{"compound": "Cu2Te4TiZn", "space_group": "Aem2", "method": "MACE-MPA-0 (machine-learned potential)", "incompressibility [GPa]": 42}